- CaNiPaS4 in P21/m: DFT-r2SCAN volume 19.8 Å³ per atom
- Pt₂Y₂Si₃ in Cmcm: DFT-r2SCAN plasma frequency ωp 2.56 eV, Fermi velocity vF (rms) 3.56 ×10⁵ m/s, electrical resistivity times electron MFP 30.7 ×10⁻¹⁶ Ω m², ωp,min 1.92 eV, maximum plasma frequency 3.14 eV, ρλ product along the best axis 21.5 ×10⁻¹⁶ Ω m²
- Ga₂Ni₂Sr in Fddd: DFT-r2SCAN ρ × λ (worst axis) 22.5 ×10⁻¹⁶ Ω m²
- YBiO2Br2 in P4mm: r²SCAN+rVV10 in-plane (ab) hole effective mass 1.2 m₀, hole effective mass along the c axis 8.1 m₀